{"compound": "IrCu", "space_group": "P4/mmm", "method": "DFT (PBEsol)", "formation energy per atom [eV per atom]": 0.3}
{"compound": "rock-salt scandium monoarsenide", "system": "external pressure of 10 GPa", "method": "PET-OMAD-S (machine-learned potential)", "Hill-averaged shear modulus G_H [GPa]": 61.04, "E_VRH [GPa]": 158.0, "elastic stiffness constant C11 [GPa]": 308.9, "elastic stiffness constant C12 [GPa]": 37.55, "elastic stiffness constant C44 [GPa]": 33.36, "ν (Hill average)": 0.294}